Simulation summary

r2SCAN run on Ba3LuRuIrO9 (P6_3mc, #186) finished: magnetic moment per formula unit = 0.00 μB
r2SCAN run on Cr6Rh5Ir (Immm, #71) finished: magnetic moment per formula unit = 0.00 μB